Calculations on Mn4Pt2Pd2CoNi3 [I4mm] with DFT-PBEsol yield a V/N of 12.8 Å³/atom.

Calculations on the orthorhombic OsSb2(110)/tetragonal CuBSe2(101) heterojunction with r²SCAN+rVV10 with HSE06 band edges yield a valence-band edge of OsSb2 above that of CuBSe2 of -0.27 eV and a conduction-band edge of OsSb2 above that of CuBSe2 of -1.73 eV.